Calculated properties

According to r2SCAN+rVV10, ZrNbTe4 (P2/m) has a spin polarization P at the Fermi energy of 14 %.